1. monoclinic PtCuAg2O4 (P2/m): r²SCAN phonon free energy at 50 K 57 meV atom⁻¹, phonon free energy at 100 K 54 meV atom⁻¹, phonon free energy at 200 K 38 meV atom⁻¹, phonon free energy at 298 K 15 meV atom⁻¹, phonon free energy at 600 K -94 meV atom⁻¹, phonon free energy at 1000 K -295 meV atom⁻¹
2. CuAsOSe (P21): r²SCAN phonon free energy at 50 K 39 meV atom⁻¹, phonon free energy at 100 K 34 meV atom⁻¹, phonon free energy at 200 K 13 meV atom⁻¹, phonon free energy at 298 K -17 meV atom⁻¹, phonon free energy at 600 K -152 meV atom⁻¹, phonon free energy at 1000 K -389 meV atom⁻¹
3. trigonal RhNiAsO6 (P-31c): r2SCAN+U phonon free energy at 50 K 75 meV atom⁻¹, phonon free energy at 100 K 74 meV atom⁻¹, phonon free energy at 200 K 68 meV atom⁻¹, phonon free energy at 298 K 55 meV atom⁻¹, phonon free energy at 600 K -19 meV atom⁻¹, phonon free energy at 1000 K -172 meV atom⁻¹
4. monoclinic Bi3Se4Br (C2/m): r2SCAN+rVV10 phonon free energy at 50 K 18 meV atom⁻¹, phonon free energy at 100 K 10 meV atom⁻¹, phonon free energy at 200 K -21 meV atom⁻¹, phonon free energy at 298 K -63 meV atom⁻¹, phonon free energy at 600 K -237 meV atom⁻¹, phonon free energy at 1000 K -527 meV atom⁻¹
5. GaTi2C MAX phase (P6_3/mmc): r²SCAN phonon free energy at 50 K 61 meV atom⁻¹, phonon free energy at 100 K 59 meV atom⁻¹, phonon free energy at 200 K 49 meV atom⁻¹, phonon free energy at 298 K 31 meV atom⁻¹, phonon free energy at 600 K -62 meV atom⁻¹, phonon free energy at 1000 K -240 meV atom⁻¹
6. BiRhO3 (R3c): r²SCAN phonon free energy at 50 K 58 meV atom⁻¹, phonon free energy at 100 K 56 meV atom⁻¹, phonon free energy at 200 K 45 meV atom⁻¹, phonon free energy at 298 K 26 meV atom⁻¹, phonon free energy at 600 K -70 meV atom⁻¹, phonon free energy at 1000 K -254 meV atom⁻¹
7. langasite-type TaGa3Ba3Si2O14: r²SCAN phonon free energy at 50 K 71 meV atom⁻¹, phonon free energy at 100 K 69 meV atom⁻¹, phonon free energy at 200 K 59 meV atom⁻¹, phonon free energy at 298 K 41 meV atom⁻¹, phonon free energy at 600 K -49 meV atom⁻¹, phonon free energy at 1000 K -222 meV atom⁻¹
8. tetragonal PtRb2H4 (P4_2/mnm): r²SCAN phonon free energy at 50 K 119 meV atom⁻¹, phonon free energy at 100 K 114 meV atom⁻¹, phonon free energy at 200 K 97 meV atom⁻¹, phonon free energy at 298 K 74 meV atom⁻¹, phonon free energy at 600 K -27 meV atom⁻¹, phonon free energy at 1000 K -207 meV atom⁻¹
9. hexagonal NbFeBa2O6 (P6_3/mmc): r2SCAN+U phonon free energy at 50 K 55 meV atom⁻¹, phonon free energy at 100 K 53 meV atom⁻¹, phonon free energy at 200 K 41 meV atom⁻¹, phonon free energy at 298 K 21 meV atom⁻¹, phonon free energy at 600 K -80 meV atom⁻¹, phonon free energy at 1000 K -269 meV atom⁻¹
10. hexagonal CoK6Se4 (P6_3mc): r2SCAN+rVV10 phonon free energy at 50 K 21 meV atom⁻¹, phonon free energy at 100 K 15 meV atom⁻¹, phonon free energy at 200 K -11 meV atom⁻¹, phonon free energy at 298 K -49 meV atom⁻¹, phonon free energy at 600 K -209 meV atom⁻¹, phonon free energy at 1000 K -482 meV atom⁻¹
11. monoclinic Mn3SiS2F6 (C2): r2SCAN+U phonon free energy at 50 K 56 meV atom⁻¹, phonon free energy at 100 K 53 meV atom⁻¹, phonon free energy at 200 K 41 meV atom⁻¹, phonon free energy at 298 K 20 meV atom⁻¹, phonon free energy at 600 K -82 meV atom⁻¹, phonon free energy at 1000 K -274 meV atom⁻¹
12. tetragonal Mg2GeSe4 (I-42m): r2SCAN+rVV10 phonon free energy at 50 K 32 meV atom⁻¹, phonon free energy at 100 K 27 meV atom⁻¹, phonon free energy at 200 K 7 meV atom⁻¹, phonon free energy at 298 K -24 meV atom⁻¹, phonon free energy at 600 K -162 meV atom⁻¹, phonon free energy at 1000 K -404 meV atom⁻¹